First-principles data

With r2SCAN meta-GGA, we obtain for Mg2 O4 Zr1(1 1 1̄) (space group C2/m, No. 12) (top layer O, then O and Mg) an outer atoms move out from slab middle (O) of -0.12 Å.